Calculated properties

When triclinic ordered Mg₀.₂₅Zn₁.₇₅Rh [P1̄, triclinic] is calculated with r²SCAN, the density of states at the Fermi level is 0.31 per eV per atom.
We ran r2SCAN+rVV10 on tetragonal CaBi₂ [I4₁/amd, tetragonal] and found that its density of states at the Fermi level is 0.29 per eV per atom.
When tetragonal LaPd₂BiAs [P4/nmm, tetragonal] is calculated with r²SCAN, the density of states at the Fermi level is 0.33 per eV per atom.
We ran r²SCAN on orthorhombic EuPtSb [Pnma, orthorhombic] and found that its density of states at the Fermi level is 0.76 per eV per atom.
We ran r²SCAN on monoclinic SrZn₃Ga₂ [C2/m, monoclinic] and found that its density of states at the Fermi level is 0.32 per eV per atom.
We ran r²SCAN on monoclinic Yb₂Pd₃Ga₉ [C2/c, monoclinic] and found that its density of states at the Fermi level is 0.19 per eV per atom.
We ran r²SCAN on Y4Al5Si6 [Cmc21] and found that its density of states at the Fermi level is 0.38 per eV per atom.
When orthorhombic Ba₂Zn₃Bi₄ [Cmce, orthorhombic] is calculated with r2SCAN+rVV10, the density of states at the Fermi level is 0.30 per eV per atom.
When Y3Pt4Zn2 [C2/m] is calculated with r²SCAN, the density of states at the Fermi level is 0.53 per eV per atom.
We ran r²SCAN on La6Mg2CO [Fm-3m] and found that its density of states at the Fermi level is 0.88 per eV per atom.
We ran r²SCAN on orthorhombic BaAu₂Al₃ [Cmcm, orthorhombic] and found that its density of states at the Fermi level is 0.21 per eV per atom.
We ran r²SCAN on cubic V₆NiGe [Pm3̄, cubic] and found that its density of states at the Fermi level is 1.00 per eV per atom.
We ran r²SCAN on Ti8MnAl2 [Immm] and found that its density of states at the Fermi level is 0.68 per eV per atom.
We ran r²SCAN on triclinic Rh₃Ga₅ [P1̄, triclinic] and found that its density of states at the Fermi level is 0.24 per eV per atom.
When MnRh4ZnGa2 [P4/mmm] is calculated with r²SCAN, the density of states at the Fermi level is 0.38 per eV per atom.
We ran r²SCAN on tetragonal Hf₂Rh₃In [P4/mmm, tetragonal] and found that its density of states at the Fermi level is 0.54 per eV per atom.
We ran r²SCAN on rhombohedral ScIr₂Ga₄ [R3̄m, rhombohedral] and found that its density of states at the Fermi level is 0.42 per eV per atom.
We ran r2SCAN+U on rhombohedral Mn₆VO₁₂ [R3̄, rhombohedral] and found that its density of states at the Fermi level is 0.30 per eV per atom.
We ran r²SCAN on tetragonal ZrPd₉Al₂ [P4/mmm, tetragonal] and found that its density of states at the Fermi level is 0.52 per eV per atom.
When orthorhombic Ba₂RhIrIn₄ [Amm2, orthorhombic] is calculated with r²SCAN, the density of states at the Fermi level is 0.45 per eV per atom.
We ran r²SCAN on monoclinic LaNiScS₃ [P2₁/m, monoclinic] and found that its density of states at the Fermi level is 0.18 per eV per atom.
We ran r²SCAN on tetragonal Ti₅TaPt₂ [P4̄m2, tetragonal] and found that its density of states at the Fermi level is 0.72 per eV per atom.
When monoclinic AgIn₄Bi [C2/m, monoclinic] is calculated with r²SCAN, the density of states at the Fermi level is 0.38 per eV per atom.
We ran r²SCAN on hexagonal ZrTiCSe [P6̄m2, hexagonal] and found that its density of states at the Fermi level is 0.23 per eV per atom.
When orthorhombic Ba₂PtSi₃ [Fmmm, orthorhombic] is calculated with r²SCAN, the density of states at the Fermi level is 0.54 per eV per atom.
We ran r²SCAN on tetragonal Mg₂RhPd₉ [P4/mmm, tetragonal] and found that its density of states at the Fermi level is 1.03 per eV per atom.
We ran r²SCAN on LaCuGa2Al [I-4m2] and found that its density of states at the Fermi level is 0.27 per eV per atom.
We ran r²SCAN on cubic PdAg₇ [Fm3̄m, cubic] and found that its density of states at the Fermi level is 0.22 per eV per atom.
We ran r²SCAN on tetragonal CaPd₂Zn₉ [I4₁/amd, tetragonal] and found that its density of states at the Fermi level is 0.44 per eV per atom.
When CuNiS2 [P-4m2] is calculated with r²SCAN, the density of states at the Fermi level is 0.66 per eV per atom.
When monoclinic Sr₃AgAu₃ [C2/m, monoclinic] is calculated with r²SCAN, the density of states at the Fermi level is 0.50 per eV per atom.
When tetragonal Zr₂NbAl [P4/mmm, tetragonal] is calculated with r²SCAN, the density of states at the Fermi level is 1.07 per eV per atom.